Compound & Symmetry & Case & Method & Remark & Formation energy (EF = Eg/2) [eV] \\
\hline
Cu₂O₇Sr₄ & #14 & Cu monovacancy (V(Cu)), atomic chemical potentials pinned by the products of host decomposition & r2SCAN with HSE06 band edges & - & 2.39 \\
As₂Ge₂Se₅ & #164 & As monovacancy (V(As)), in the growth limit that most favours this defect & r2SCAN+rVV10 with HSE06 band edges & By its imaginary polar vibration the perfect crystal would distort at 0 K, and these numbers are for the undistorted form; Its formation energy is below zero at every Fermi level, so either the crystal takes up this defect in bulk, or a competing phase that would limit it isn't listed & -1.60 \\
AgBHg₂S₄ & #31 & B monovacancy (V(B)), in the growth limit that most favours this defect & r2SCAN with HSE06 band edges & further charges may be stable & 1.73 \\
Ca₂O₄Pd & #55 & Ca antisite on the Pd site (Ca(Pd)), atomic chemical potentials pinned by the products of host decomposition & r2SCAN with HSE06 band edges & further charges may be stable & 2.30 \\
2H-WSe2 & P63/mmc & Br on Se's site, in the growth that favours it most & r2SCAN+rVV10 with HSE06 band edges & - & 1.59 \\
ordered MgSnAs₁.₅P₀.₅ & #5 & Sb at the Sn position (Sb(Sn)), in the growth limit that most favours this defect & r2SCAN+rVV10 with HSE06 band edges & - & 0.93 \\
powellite (CaMoO₄) & - & F at the O position (F(O)), in the growth limit that most favours this defect & r2SCAN with HSE06 band edges & further charges may be stable & 0.19 \\
LiO₂Ta & #194 & F at the O position (F(O)), in the growth limit that most favours this defect & r2SCAN with HSE06 band edges & further charges may be stable & 2.67 \\
AlLa₃MgS₇ & #173 & Si at the Al position (Si(Al)), in the growth limit that most favours this defect & r2SCAN with HSE06 band edges & - & -0.12 \\
ordered W₀.₅Mo₀.₅Se₂ & #35 & W antisite on the Mo site (W(Mo)), in the growth limit that most favours this defect & r2SCAN+rVV10 with HSE06 band edges & - & 0.04 \\
GeN₆Sr₇ & #60 & Sm at the Sr position (Sm(Sr)), 8d (0.2, 0.39, 0.12), μi fixed by the compound's decomposition products & r2SCAN with HSE06 band edges & - & 0.10 \\
CdS & #186 & S self-interstitial (Sᵢ), in the growth limit that most favours this defect & r2SCAN+rVV10 with HSE06 band edges & - & 1.52 \\